{"formula": "MgPb4S3Se2", "sg": "R3m", "xc": "hybrid DFT (HSE06)", "unit cell volume (hexagonal axes, Z = 3) [Å³]": 1003}
{"formula": "Cs3LaF6", "sg": "R-3", "xc": "DFT (r2SCAN)", "unit cell volume (hexagonal axes) [Å³]": 777.0, "number of atoms in the cell": 30}
{"formula": "Li3Ca2NbP4", "sg": "P-3m1", "xc": "DFT (r2SCAN)", "unit cell volume [Å³]": 408.6, "number of atoms in the cell": 20, "volume per atom [Å³]": 20.43}
{"formula": "In3GaTe4I4", "sg": "P1", "xc": "HSE06+D3(BJ)", "unit cell volume (12 atoms) [Å³]": 428.9}
{"formula": "CrTiNbN3", "sg": "I4mm", "xc": "DFT (r2SCAN)", "remark": "not the ground state; doubtful", "unit cell volume (12 atoms) [Å³]": 117.9}
{"formula": "La3CuCl3", "sg": "Pm-3m", "xc": "r2SCAN+rVV10", "unit cell volume [Å³]": 203.3, "number of formula units Z": 1}
{"formula": "Hf2ZrRh", "sg": "P4/mmm", "xc": "DFT (r2SCAN)", "unit cell volume (4 atoms) [Å³]": 78.68}
{"formula": "GaSe", "sg": "P-6m2", "xc": "hybrid DFT (HSE06)", "unit cell volume [Å³]": 219.4, "number of formula units Z": 4, "volume per atom [Å³]": 27.42}
{"formula": "Cd4Pb2S5Te", "sg": "P3m1", "xc": "PET-MAD-S 1.6+D3(BJ) (machine-learned potential)", "unit cell volume [Å³]": 349.6, "number of formula units Z": 1}
{"formula": "NbZrAg", "sg": "I4mm", "xc": "DFT-LDA", "unit cell volume [Å³]": 107.8, "number of formula units Z": 2}
{"formula": "Ca2H2Te", "sg": "P-3m1", "xc": "DFT (r2SCAN)", "unit cell volume (5 atoms) [Å³]": 106.6}
{"formula": "Li3CrMo2O6", "sg": "C2/m", "xc": "vdW-DF-cx", "remark": "not the ground state; doubtful", "unit cell volume (Z = 2) [Å³]": 214.6}